Compound, Space group, Case, Method, Remark, Result
CdZn2O3, Cc, (010) surface, r2SCAN, -, E_vac − E_VBM 5.69 eV
R-3m thallium(I) oxide (0001)/C2/m arsenic telluride (001) junction, -, -, r²SCAN+rVV10 with HSE06 band edges, -, VBO (Tl2O relative to As2Te3) -0.47 eV; CBO (Tl2O relative to As2Te3) -0.18 eV
W3MoSe8, "P-6m2, #187", -, r²SCAN+rVV10, -, tungsten 5d occupation number per atom 5.0; VBM-referenced center of mass of the occupied W 5d partial DOS -3.19 eV; molybdenum 4d occupation number per atom 5.2; VBM-referenced center of mass of the occupied Mo 4d partial DOS -3.09 eV; selenium 4p occupation number per atom 4.2; VBM-referenced center of mass of the occupied Se 4p partial DOS -3.72 eV
Pt2AuAl4, "C2/m, #12", -, r2SCAN, -, "real part of the dielectric function at 633 nm -7.4; optical dielectric constant (imaginary part, 633 nm) 9.6"
Re3Se4F(110) surface, "C2/m, #12", -, r²SCAN+rVV10, may be polar, surface energy σ 0.41 J/m2
Ba2Zn3Al5, "Ibam, #72", -, r2SCAN, -, ρλ product along the least favorable axis 22.5 ×10⁻¹⁶ Ω m²
RbAgZrSeS2, "P21/m, #11", -, r²SCAN+rVV10, -, average net Bader charge per Rb atom 0.82 e; average net Bader charge per Ag atom 0.20 e; average net Bader charge per Zr atom 2.15 e; average net Bader charge per Se atom -0.85 e; average net Bader charge per S atom -1.16 e
Hf3IrAl3Si2, P-62m, -, r2SCAN, -, hafnium 5d occupation number per atom 3.2; occupied Hf 5d band center relative to the Fermi level -2.91 eV; iridium 5d occupation number per atom 8.1; occupied Ir 5d band center relative to the Fermi level -3.86 eV; aluminum 3p occupation number per atom 2.2; occupied Al 3p band center relative to the Fermi level -4.58 eV